Calculated properties

Ag2PbInBr8 (P2/m) by r2SCAN+rVV10 -> net spin magnetisation including spin-orbit coupling 0.52 μB per formula unit